tetragonal RuSiO6 (P-421m, #113) was studied in r2SCAN+rVV10, where its total magnetic moment equals 0.00 μB/formula unit.
Within r2SCAN+rVV10, cubic copper zinc arsenide (CuZnAs) (F-43m, #216) is found to have a total magnetic moment of 0.00 μB/formula unit.
Within PBE, tetragonal strontium rhodium hydride (Sr2RhH5) (P4/nmm, #129) is found to have a total magnetic moment of 0.00 μB/formula unit.
Within PBEsol+SOC, rhombohedral vanadium diselenide (R3m, #160) (remark: other calculations of this phase find no net moment) is found to have a total magnetic moment of 0.85 μB/formula unit.
monoclinic Ce5N4F (C2/m, #12) was studied in r2SCAN, where its total magnetic moment equals 0.00 μB/formula unit.
ZnB2O4 (C2/c) was studied in r2SCAN, where its total magnetic moment equals 0.00 μB/formula unit.
Within r2SCAN+rVV10, trigonal Sc3SiTe2 (P-3m1, #164) is found to have a total magnetic moment of 0.00 μB/formula unit.
tetragonal cesium iridium bromide (Cs2IrBr5) (P4/mmm, #123) was studied in r2SCAN, where its total magnetic moment equals 0.24 μB/formula unit.
monoclinic Co-Ni-Cu compound Co3NiCu6 (C2, #5) was studied in r2SCAN (remark: another spin order may be lower), where its total magnetic moment equals 5.95 μB/formula unit.
rhombohedral cobalt aluminum oxide (CoAl3O6) (R3, #146) was studied in r2SCAN+U, where its total magnetic moment equals 0.00 μB/formula unit.
Within r2SCAN, monoclinic palladium boride (Pd6B) (C2/c, #15) is found to have a total magnetic moment of 0.00 μB/formula unit.
Within r2SCAN+rVV10, TlLaSnTe3 (Imm2) is found to have a total magnetic moment of 0.00 μB/formula unit.
Within r2SCAN+rVV10, trigonal SiCH3 (P-3, #147) is found to have a total magnetic moment of 0.00 μB/formula unit.
GdOCl (P4/nmm) was studied in r2SCAN, where its total magnetic moment equals 0.00 μB/formula unit.
Fe2Al3 (P-3m1) was studied in PBEsol (remark: not the ground state), where its total magnetic moment equals 3.35 μB/formula unit.
Within r2SCAN, trigonal calcium magnesium manganese nitride (CaMgMnN2) (P3m1, #156) is found to have a total magnetic moment of 0.00 μB/formula unit.
monoclinic barium manganese cobalt oxide (Ba4MnCoO6) (Cc, #9) was studied in r2SCAN (remark: another spin order may be lower), where its total magnetic moment equals 1.99 μB/formula unit.
monoclinic copper gold titanium selenide (CuAu2TiSe4) (P2/m, #10) was studied in r2SCAN+rVV10, where its total magnetic moment equals 0.00 μB/formula unit.
Within WC, CrGaB2O6 (R-3) is found to have a total magnetic moment of 3.0 μB/formula unit.
Within r2SCAN, rhombohedral barium tin ruthenium oxide (BaSnRuO5) (R3m, #160) is found to have a total magnetic moment of 0.30 μB/formula unit.
hexagonal potassium gallium germanide (KGaGe) (P63/mmc, #194) was studied in r2SCAN, where its total magnetic moment equals 0.00 μB/formula unit.
Na2MoOBr5 (I4mm) was studied in r2SCAN (remark: not the ground state; doubtful: it relaxed to a cell whose proportions differ from the given one's by over 8%), where its total magnetic moment equals 1.00 μB/formula unit.
Within r2SCAN, orthorhombic calcium bismuth oxide (Ca4Bi6O13) (Amm2, #38) is found to have a total magnetic moment of 0.00 μB/formula unit.
iron triantimonide skutterudite was studied in r2SCAN, where its total magnetic moment equals 0.00 μB/formula unit.